Simulation summary

Ni5Te in P-62m | DFT (r2SCAN) | nickel 3d occupation number per atom: 8.9 | band center ε_3d − EF of occupied Ni states: -1.93 eV | tellurium 5s occupation number per atom: 1.7 | band center ε_5s − EF of occupied Te states: -13.80 eV | tellurium 5p occupation number per atom: 4.1 | band center ε_5p − EF of occupied Te states: -6.48 eV
ordered Sr0.5Ca1.5Pb in Pmc21 | DFT (r2SCAN) | nearest-neighbour Ca–Pb distance: 3.15 angstrom | nearest-neighbour Sr–Pb distance: 3.45 angstrom
Rb3Ga2F9 in P63/mmc | DFT (r2SCAN) | formation energy from the elements: -3.01 eV atom⁻¹
La2MgN in R3m | r2SCAN+rVV10 | (ρλ)_max (worst transport axis): 67.1 ×10⁻¹⁶ Ω m² | transport spin polarization: -27 %